Calculations on monoclinic SrGe3Te4 in Pm, no. 6 (in the unit cell of BaGe3Te4) with GW (G0W0 from r2SCAN) yield a threshold energy for strong absorption (10 per micrometer) of 1.531 eV, an optical reflectivity at a wavelength of 589 nm of 43.13 %, a RI at 589 nm of 4.377, an extinction coefficient at 589 nm of 1.369, a RI at 193 nm of 1.137 and an extinction coefficient at 193 nm of 2.060.
Calculations on orthorhombic CsNdCdTe3 in Cmcm, no. 63 with r2SCAN+rVV10 yield a principal component of the electric field gradient at the cesium site of 2.06 ×10²¹ V/m², an EFG asymmetry parameter η at the Cs site of 0.33, a Cs quadrupolar coupling constant CQ (absolute value) of 0.171 MHz, a frequency of the uppermost Cs NQR line of 0.036 MHz, a principal component of the electric field gradient at the cadmium site of -5.30 ×10²¹ V/m² and an EFG asymmetry parameter η at the Cd site of 0.36.
With r2SCAN+U, we obtain for PuF3 in P63/mmc a minimum Pu–F interatomic distance of 2.36 Å.
Calculations on tetragonal Ga3P2Sb in I-4m2, no. 119 (under an applied pressure of 3 GPa) with GGA-PBEsol yield a lowest optical-branch frequency at the BZ center (negative for an imaginary mode) of 55.86 cm^-1, an isotropic average of the lattice thermal conductivity tensor at 300 K of 22.59 W/m-K, a lattice thermal conductivity perpendicular to the c axis at 300 K of 26.08 W/m-K and an orientation-averaged phonon thermal conductivity at 300 K for isotopically pure material of 23.45 W/m-K.
With HSE12, we obtain for trigonal Co6IrGe4 in P3m1, no. 156 (remark: doubtful: the cell isn't fully relaxed) a calculated band gap Eg of 0.00 eV.
Calculations on tetragonal ScTiCo4Al2 in P4/mmm, no. 123 with r²SCAN yield a maximum spin moment within an atomic sphere of 0.98 μ_B and a min E(other magnetic orders) − min E(altermagnetic orders) of -54 meV per magnetic atom.
Calculations on monoclinic CdTcO4I in C2/m, no. 12 with r²SCAN yield an electron effective mass of 5.20 m0.
With HSE, we obtain for La on Hf's site next to Sc on Hf's site in monoclinic HfO2 in P21/c (remark: the host may rearrange around La_Hf–Sc_Hf(+1); a lower state of La_Hf–Sc_Hf(+1) may be missing; the host may rearrange around La_Hf–Sc_Hf(0)) a (+/0) donor level above the valence band of 0.66 eV and a (+/0) donor level below the conduction band of 5.02 eV.
With r2SCAN+rVV10, we obtain for In0.39Sn0.39Ga0.22O1.7 glass (remark: a learned potential made the glass) a specific heat capacity in the harmonic approximation at 500 K of 0.452 J/g·K and a specific heat capacity in the harmonic approximation at 600 K of 0.466 J/g·K.
Calculations on monoclinic La6Pt2AsSe3 in C2/m, no. 12 with r2SCAN+rVV10 yield an interband part of Im ε(ω) at a photon energy of 3 eV of 4.8 and an interband part of Im ε(ω) at a photon energy of 5 eV of 7.8.
Calculations on Cr2MoFe in Fm-3m (on the lattice of V2MoFe) with DFT-LDA (remark: doubtful) yield an average vF of 1.796 10⁵ m/s.
With r2SCAN+rVV10, we obtain for Zr0.69Nb0.21Ge0.05Te0.05O2.105 glass (remark: a learned potential made the glass) a Born effective charge averaged over Ge atoms of 3.90 e, a Born effective charge averaged over Nb atoms of 5.82 e, a Born effective charge averaged over O atoms of -2.52 e, a Born effective charge averaged over Te atoms of 4.52 e and a Born effective charge averaged over Zr atoms of 5.28 e.
Calculations on KRb2Sc3Te6 in Cm with AK13 yield a calculated band gap Eg of 1.69 eV.
With a dielectric-dependent hybrid+SOC, we obtain for the junction between KNbO3 and LaAl0.5Sc0.5O3, pseudomorphic on SrTiO3(001) a valence band discontinuity ΔEv (positive if higher in KNbO3) of 0.014 eV, a calculated bandgap of KNbO3 of 2.983 eV and a calculated bandgap of LaAl0.5Sc0.5O3 of 6.456 eV.
With r2SCANh, we obtain for monoclinic Y2Mo4O15 in P21/c, no. 14 a calculated minimum direct band gap of 4.72 eV.
With HSE, we obtain for CaYbInS4 in Pnma a calculated minimum direct band gap of 2.20 eV.